Task: estimate the DFT (r2SCAN) result for Ir4Cu2Ga9 (space group P31m) (nonmagnetic calculation).
Answer: volume 16 Å³ per atom

Q: What does DFT (r2SCAN) give for LiSc3S4 (space group Cmmm)?
A: The volume is 18 Å³ per atom.

Task: estimate the AM05 result for TiAg2Al (space group Fm-3m).
Answer: volume 16 Å³ per atom

Task: estimate the hybrid DFT (HSE06) result for Br migration by the interstitial mechanism in Ga2O3 (space group C2/m) (β-phase, charge -1) (remark: In r2SCAN a form with the displaced host atom further from the guest, or the host further rearranged, lies up to 0.2 eV below the lowest compact form).
Answer: migration barrier (along [0 1 0]) 0.70 eV

Q: What does DFT (r2SCAN) give for MgCoGa3 (space group Pnma)?
A: The quadrupole coupling size (Co) is 15.2 MHz and the highest NQR line (Co) is 3.04 MHz.

Task: estimate the DFT (PBEsol) result for Cd4MgSeTe4 (space group R3m).
Answer: volume 33 Å³ per atom

Task: estimate the r2SCAN+U result for Ba2SrCr2O8 (space group P1).
Answer: nearest neighbours (Cr–O) 1.68 Å, nearest neighbours (Sr–O) 2.57 Å and nearest neighbours (Ba–O) 2.60 Å

Q: What does DFT (r2SCAN) give for VCr4Al (space group F-43m)?
A: The interband ε2 (0.5 eV) is 25, the interband ε2 (0.75 eV) is 48, the interband ε2 (1 eV) is 53, the interband ε2 (1.25 eV) is 57, the interband ε2 (1.5 eV) is 65 and the interband ε2 (2 eV) is 41.